Calculated properties

MgLi2SnSe3Te (Cm) / DFT-PBEsol / lowest optical phonon at the zone centre (negative if imaginary): 51.34 cm⁻¹
monoclinic Ga$_2$Al$_2$N$_3$P (Cm) / DFT (r2SCAN) / lowest optical phonon at the zone centre (negative if imaginary): 137.8 cm⁻¹
tetragonal CuBiOTe (P4/nmm), +1.5% uniaxial strain along [100], other dimensions held / DFT-PBEsol / lowest optical phonon at the zone centre (negative if imaginary): 41.87 cm⁻¹
rhombohedral LaInSe$_2$ (R3m) / SevenNet-l3i5 (machine-learned potential) / lowest optical phonon at the zone centre (negative if imaginary): 10.17 cm⁻¹
cubic Pt$_7$Zn (Fm-3m) / HISS / lowest optical phonon at the zone centre (negative if imaginary): 86.97 cm⁻¹
tetragonal SrAu$_4$ZnIn (I-4m2) / hybrid DFT (HSE06) / lowest optical phonon at the zone centre (negative if imaginary): 13.86 cm⁻¹
trigonal Cd$_2$Zn$_2$SeTe$_3$ (P3m1) / PET-OMat-S (machine-learned potential) / lowest optical phonon at the zone centre (negative if imaginary): 27.46 cm⁻¹
Ga2PSb (Cm), on the lattice of Ga2AsSb / PET-OMAD-S (machine-learned potential) / lowest optical phonon at the zone centre (negative if imaginary): 51.30 cm⁻¹
LaPt2Sn (R-3m) / PET-OMAD-S (machine-learned potential) / lowest optical phonon at the zone centre (negative if imaginary): 56.05 cm⁻¹
rhombohedral MgCd$_4$Se$_2$Te$_3$ (R3m) / DFT-PBEsol / lowest optical phonon at the zone centre (negative if imaginary): 21.15 cm⁻¹
rhombohedral Ba$_2$PdGe (R3m) / PET-OMat-S (machine-learned potential) / lowest optical phonon at the zone centre (negative if imaginary): 48.69 cm⁻¹
cubic Sr$_2$AuP (Fm-3m) / PET-MAD-S 1.6 (machine-learned potential) / lowest optical phonon at the zone centre (negative if imaginary): 75.18 cm⁻¹ / mean lattice thermal conductivity at 300 K: 1.313 W/(m K) / mean lattice thermal conductivity at 300 K with a single isotope of each element: 1.315 W/(m K)
monoclinic KNaYScSe$_4$ (P2/m) / r2SCAN+D3(BJ) / lowest optical phonon at the zone centre (negative if imaginary): 78.27 cm⁻¹ / mean electronic relative permittivity: 5.609 / long-wavelength refractive index (mean over directions): 2.368
CsRbTe (P4/nmm), -3% biaxial strain in the (001) plane / PBEsol+D3(BJ)-ATM / lowest optical phonon at the zone centre (negative if imaginary): 39.31 cm⁻¹ / mean electronic relative permittivity: 3.725 / long-wavelength refractive index (mean over directions): 1.930 / birefringence (extraordinary less ordinary index): 0.022
tetragonal In$_2$CdF$_4$ (I4/mmm) / rVV10 / lowest optical phonon at the zone centre (negative if imaginary): 56.41 cm⁻¹
hexagonal pentacopper silicide (P-62m) / PET-OMAD-S (machine-learned potential) / lowest optical phonon at the zone centre (negative if imaginary): 115.8 cm⁻¹